| crystal | symmetry | theory | single-crystal elastic constant C44 [GPa] | single-crystal elastic constant C55 [GPa] | single-crystal elastic constant C66 [GPa] | single-crystal elastic constant C15 [GPa] | single-crystal elastic constant C25 [GPa] | single-crystal elastic constant C35 [GPa] |
|---|---|---|---|---|---|---|---|---|
| Ca₂ZrNbN₄ | P2/m | r2SCAN | 133 | 130 | 154 | -10.2 | 11.5 | -1.9 |